At the DFT (PBE) level, CoRuSi4 (space group R-3m) shows a volume of the conventional unit cell (hexagonal axes) of 254.2 Å³ and a number of formula units Z of 3.
At the r2SCAN meta-GGA level, InZn2La2 (space group P4/mbm) shows a volume of the conventional unit cell (10 atoms) of 255.9 Å³ and a volume per atom of 25.59 Å³.
According to r2SCAN meta-GGA, B3 CaTe has a volume of the conventional unit cell of 356.5 Å³ and a number of formula units Z of 4.
According to optPBE-vdW, B2 AlRh (space group Pm-3m) has a volume of the conventional unit cell (2 atoms) of 27.19 Å³.
According to DFT-LDA, SiC (space group P63/mmc) has a volume of the conventional unit cell of 65.02 Å³ and a number of atoms in the cell of 4.
At the HSE06+D3 level, CaPb(BO3)2 (space group R-3) shows a volume of the conventional unit cell (hexagonal axes, Z = 3) of 340.8 Å³ and a volume per atom of 11.36 Å³.
At the r2SCAN meta-GGA level, CuSiBiS (space group R3m) shows a volume of the conventional unit cell (hexagonal axes, 12 atoms) of 277.9 Å³ and a volume per atom of 23.15 Å³.
According to MACE-MPA-0 (machine-learned potential), In4Al2N5As (space group Cm) has a volume of the conventional unit cell of 377.9 Å³, a number of formula units Z of 2 and a volume per atom of 15.75 Å³.